DFT results

According to r2SCAN meta-GGA, tetragonal Dy2Pd3ZnSi4 in P-4m2 has a volume of the unit cell (Z = 1) of 172.1 Å³. According to OFR2, rhombohedral TaW4 in R-3m has a volume of the unit cell (hexagonal axes) of 241.3 Å³ and a number of formula units Z of 3. At the PET-OMAD-S (machine-learned potential) level, tetragonal YBiV2O8 in I-4m2 shows a volume of the unit cell (24 atoms) of 327.9 Å³. According to DFT-LDA, rhombohedral MgLaAg2 in R-3m has a volume of the unit cell (hexagonal axes) of 268.0 Å³ and a number of formula units Z of 3. According to HSE06 hybrid DFT, rhombohedral FrOsF6 in R-3m has a volume of the unit cell (hexagonal axes) of 496.9 Å³ and a number of formula units Z of 3. At the r²SCAN+U level, orthorhombic MnCrIr2O5F3 in Pmn21 shows a volume of the unit cell of 267.8 Å³ and a number of formula units Z of 2. According to LAK, B4 ZnO has a volume of the unit cell (Z = 2) of 49.33 Å³. According to DFT (PBE), tetragonal La10OSe14 in I41/acd has a volume of the unit cell of 5426 Å³ and a number of formula units Z of 8. According to BEEF-vdW, orthorhombic TiRh5 in Cmmm has a volume of the unit cell of 173.0 Å³ and a number of atoms in the cell of 12. At the r²SCAN+rVV10 level, monoclinic Cu2SiTeSe2 in Cc shows a volume of the unit cell of 529.9 Å³ and a number of formula units Z of 4. According to r2SCAN meta-GGA, monoclinic Ca2ScAsO6 in C2/m has a volume of the unit cell of 224.4 Å³, a number of formula units Z of 2 and a volume per atom of 11.22 Å³. At the BEEF-vdW level, cubic ScCo3B in Pm-3m shows a volume of the unit cell (5 atoms) of 57.76 Å³. According to r²SCAN+rVV10, cubic In2O in Pn-3m has a volume of the unit cell (Z = 2) of 125.7 Å³ and a volume per atom of 20.95 Å³. According to r2SCAN meta-GGA, orthorhombic FeRuGa6 in Cmmm has a volume of the unit cell of 529.3 Å³ and a number of atoms in the cell of 32. At the r²SCAN+rVV10 level, triclinic VO(S2O7)(SO4) in P-1 shows a volume of the unit cell (32 atoms) of 402.6 Å³. At the r²SCAN+rVV10 level, Na3Ag4Te4 in P4mm shows a volume of the unit cell (Z = 1) of 291.2 Å³.